DFT results

At the r²SCAN level, ScRh2Pt (P4/mmm) shows an interband ε2 at 0.5 eV of 18, an interband ε2 at 0.75 eV of 44, an interband ε2 at 1 eV of 52, an interband ε2 at 1.25 eV of 53, an interband ε2 at 1.5 eV of 42 and an interband ε2 at 2 eV of 18. At the AM05 level, Pd2NiAu(11-20) (R-3m, #166) (film 8.3 angstroms in thickness) (remark: doubtful: it includes the strain energy of another functional's geometry) shows a surface energy γ of 1.86 J/m². At the r²SCAN level, RhPS (P213) (at 300 K) shows a percentage ratio of third-order to harmonic forces under classical thermal sampling of 10, a % of heat-carrying phonon scattering from 4ph processes of 2 and a percentage contribution of tunneling to thermal conductivity of 0.00. At the r²SCAN level, SnSi6C(010) (Cm, #8) (film 5.5 angstroms in thickness) shows a ⟨dNN⟩ of 2.144 angstrom, a separation of the film's two opposite outermost atomic planes of 4.946 angstrom and a shortest nearest-neighbor distance of 1.797 angstrom. At the r2SCAN+rVV10 level, Mn2NbTe3 (P21/m, #11) shows an electron effective mass along b of 0.52 m0 and an electron m* (∥ c) of 4.6 m0. At the r²SCAN level, HfZr2Zn (P4/mmm, #123) shows an interband ε2 at 3 eV of 15 and an interband ε2 at 5 eV of 10. According to PET-OMat-S (machine-learned potential), Hf2PtSi2 (Immm, #71) has a mean atomic volume of 16.7 Å³ per atom. At the r²SCAN level, Fe7Si (I4/mmm, #139) (remark: doubtful) shows an elastic tensor component C44 of 107.8 GPa, an atomic orbital magnetic moment (most magnetic element) of 0.051 μB, a ν_VRH of 0.316, a longitudinal sound velocity vl (polycrystalline) of 5.920 km s⁻¹, an aggregate shear-wave velocity VS of 3.073 km s⁻¹ and a Debye temperature from elastic wave velocities of 453.2 K.